First-principles data

r2SCAN+rVV10 run on hexagonal TlCu(CO3)(OH) (No. 176) finished: effective density of states at the valence band edge at 300 K = 2.2e+20 per cm³, spacing between the uppermost valence band and the next one of like spin = 0.00 eV, energy distance to the opposite-spin VBM = 0.09 eV
r2SCAN+rVV10 run on AgRuBrCl6 (P1) finished: effective density of states at the valence band edge at 300 K = 4.8e+20 per cm³, spacing between the uppermost valence band and the next one of like spin = 0.11 eV, energy distance to the opposite-spin VBM = 0.14 eV
r2SCAN+U+rVV10 run on monoclinic CrN6H18I7 (No. 12) finished: effective density of states at the valence band edge at 300 K = 1.5e+20 per cm³, spacing between the uppermost valence band and the next one of like spin = 0.04 eV, energy distance to the opposite-spin VBM = 0.00 eV
r2SCAN+rVV10 run on triclinic C10H30N4NiO6 (No. 2) finished: effective density of states at the valence band edge at 300 K = 9.1e+20 per cm³, spacing between the uppermost valence band and the next one of like spin = 0.73 eV, energy distance to the opposite-spin VBM = 0.85 eV
r2SCAN+U run on trigonal PbNiMo2O8 (No. 164) finished: effective density of states at the valence band edge at 300 K = 1.1e+20 per cm³, spacing between the uppermost valence band and the next one of like spin = 0.26 eV, energy distance to the opposite-spin VBM = 0.14 eV
DFT-r2SCAN run on orthorhombic In2HfF11 (No. 72) finished: effective density of states at the valence band edge at 300 K = 3.4e+20 per cm³, spacing between the uppermost valence band and the next one of like spin = 0.00 eV, energy distance to the opposite-spin VBM = 0.04 eV
r2SCAN+U run on monoclinic CeHg2Co3F12 (No. 12) finished: effective density of states at the valence band edge at 300 K = 4e+20 per cm³, spacing between the uppermost valence band and the next one of like spin = 0.11 eV, energy distance to the opposite-spin VBM = 0.17 eV
r2SCAN+U+rVV10 run on triclinic KCo2PdCl8 (No. 2) finished: effective density of states at the valence band edge at 300 K = 5.7e+19 per cm³, spacing between the uppermost valence band and the next one of like spin = 0.46 eV, energy distance to the opposite-spin VBM = 0.52 eV
r2SCAN+U run on LaBi3Ni4O12 (P1) finished: effective density of states at the valence band edge at 300 K = 5.6e+20 per cm³, spacing between the uppermost valence band and the next one of like spin = 0.21 eV, energy distance to the opposite-spin VBM = 0.02 eV
r2SCAN+U run on trigonal BaMnUO6 (No. 149) finished: effective density of states at the valence band edge at 300 K = 6.9e+20 per cm³, spacing between the uppermost valence band and the next one of like spin = 0.00 eV, energy distance to the opposite-spin VBM = 0.07 eV
r2SCAN+U run on rhombohedral CrV6Sb3O24 (No. 146) finished: effective density of states at the valence band edge at 300 K = 9.2e+20 per cm³, spacing between the uppermost valence band and the next one of like spin = 0.00 eV, energy distance to the opposite-spin VBM = 0.78 eV
r2SCAN+U run on monoclinic Na2CoPt2O6 (No. 12) finished: effective density of states at the valence band edge at 300 K = 4.6e+20 per cm³, spacing between the uppermost valence band and the next one of like spin = 0.13 eV, energy distance to the opposite-spin VBM = 0.14 eV
DFT-r2SCAN run on Ac6CmO12 (R-3) finished: effective density of states at the valence band edge at 300 K = 1.2e+21 per cm³, spacing between the uppermost valence band and the next one of like spin = 0.00 eV, energy distance to the opposite-spin VBM = 0.03 eV
DFT-r2SCAN run on rhombohedral K3La3PuO8 (No. 166) finished: effective density of states at the valence band edge at 300 K = 3.2e+20 per cm³, spacing between the uppermost valence band and the next one of like spin = 0.01 eV, energy distance to the opposite-spin VBM = 1.88 eV
r2SCAN+U+rVV10 run on trigonal Rb3NaCr2Br9 (No. 164) finished: effective density of states at the valence band edge at 300 K = 1.8e+20 per cm³, spacing between the uppermost valence band and the next one of like spin = 1.14 eV, energy distance to the opposite-spin VBM = 1.19 eV
DFT-r2SCAN run on tetragonal LiNpS2 (No. 141) finished: effective density of states at the valence band edge at 300 K = 3e+19 per cm³, spacing between the uppermost valence band and the next one of like spin = 0.00 eV, energy distance to the opposite-spin VBM = 2.17 eV